compound	space group	method	average net Bader charge per Sr atom [e]	average net Bader charge per Ag atom [e]	average net Bader charge per Au atom [e]	average net Bader charge per Zn atom [e]
Sr2AgAu3Zn4	P-4m2	r²SCAN	1.45	-0.42	-1.11	0.21